First-principles data

At the r2SCAN meta-GGA level, RbNbO3 (R3m) shows a unit cell volume (hexagonal axes, 15 atoms) of 205.8 Å³.
According to r2SCAN+SOC, monoclinic PbMgCd2Zn2Se6 (Cm) has a unit cell volume of 643.2 Å³ and a number of atoms in the cell of 24.